Computed values

- orthorhombic Mn2UPuO8 [Cmmm, orthorhombic]: r2SCAN+U net moment 12.0 μB/formula unit
- monoclinic NaCa2TiCl8 [P2/m, monoclinic]: r2SCAN+U+rVV10 net magnetic moment 0.00 μB/formula unit
- tetragonal Mn2Pt2SbSe [P-4m2, tetragonal]: r2SCAN magnetic moment 9.07 μB per formula unit
- rhombohedral Co3RhGe4 [R3, rhombohedral]: r2SCAN total spin moment 0.00 μB per formula unit
- Ca3CTe [Pm-3m]: r2SCAN+rVV10 net moment 0.00 μB/formula unit
- cubic MgZrRhTl [F-43m, cubic]: r2SCAN+rVV10 net magnetic moment 0.00 μB per formula unit
- monoclinic MnHfO4 [P2/c, monoclinic]: r2SCAN+rVV10 magnetic moment 0.00 μB/formula unit
- orthorhombic Hf4Fe4Cu2Rh2AlIn3 [Fmm2, orthorhombic]: HSE12s (remark: not the ground state) net moment 11.07 μB/formula unit
- SrCoSi2O6 [C2/c]: r2SCAN+U net moment per formula unit 0.00 μB
- ZrPtBe [Pnma]: r2SCAN net moment 0.00 μB per formula unit
- hexagonal LiCaC2N [P63mc, hexagonal]: r2SCAN+rVV10 total magnetic moment 0.00 μB per formula unit
- rhombohedral Li6BaNiO6 [R-3m, rhombohedral]: PBE total magnetic moment 0.00 μB per formula unit
- rhombohedral W2CoIr3 [R-3m, rhombohedral]: HSE06 (remark: not the ground state) magnetic moment 1.63 μB per formula unit
- monoclinic Sr2Ni [C2/m, monoclinic]: r2SCAN (remark: the magnetic order is undecided) net magnetic moment per formula unit 0.26 μB
- CrMo17N36 [R3m]: r2SCAN magnetic moment 0.00 μB per formula unit
- monoclinic La2CoTcO6 [P21/c, monoclinic]: r2SCAN+U net moment 0.00 μB per formula unit
- monoclinic Na2CrF5 [C2/c, monoclinic]: r2SCAN net magnetic moment 3.00 μB/formula unit
- tetragonal NiPdBe [P4/nmm, tetragonal]: r2SCAN+rVV10 (remark: the magnetic order is undecided) total magnetic moment 0.2 μB/formula unit
- monoclinic stannous iodide [C2/m, monoclinic]: optB86b-vdW net moment 0.00 μB/formula unit
- monoclinic Cd2MnS3 [Cm, monoclinic]: r2SCAN magnetic moment 0.00 μB/formula unit
- tetragonal K4CuO4 [I-4, tetragonal]: r2SCAN total magnetic moment per formula unit 0.00 μB
- cubic K3CrF6 [Fm-3m, cubic]: PBE+U magnetic moment 3.0 μB/formula unit
- orthorhombic LiAsVO4 [Cmcm, orthorhombic]: r2SCAN total magnetic moment per formula unit 0.00 μB
- orthorhombic Fe2RuSn3 [Imma, orthorhombic]: PBEsol (remark: another spin order may be lower) magnetic moment 3.88 μB/formula unit
- Mg3SbAs [P63mc]: r2SCAN+rVV10 net magnetic moment 0.00 μB/formula unit
- La2Pt3Ge [R-3m]: r2SCAN total spin moment 0.00 μB/formula unit
- triclinic Y2Mn3O6 [P-1, triclinic]: r2SCAN+U net moment per formula unit 0.00 μB
- monoclinic ZrV2Te4 [C2/m, monoclinic]: r2SCAN (remark: not the ground state) magnetic moment per formula unit 4.76 μB
- monoclinic Ge2SiSe6 [C2/c, monoclinic]: r2SCAN+rVV10 net moment per formula unit 0.00 μB
- O1-cobalt(IV) oxide [P-3m1, trigonal]: LDA (remark: other calculations of this phase find no net moment) total spin moment 0.67 μB per formula unit
- rhombohedral Bi2ScFeO6 [R3, rhombohedral]: HSE06 (remark: another spin order may be lower) magnetic moment 5.0 μB/formula unit
- tetragonal La2SiC [I-42d, tetragonal]: r2SCAN total magnetic moment 0.00 μB per formula unit